Q: What does r2SCAN meta-GGA give for Ag₂HgSiS₄ in I4̄2m?
A: The powder SHG coefficient is 16.8 pm/V, the largest second-harmonic generation d coefficient for all-parallel polarisations is 23.0 pm/V and the Miller's delta is 0.082 pm/V.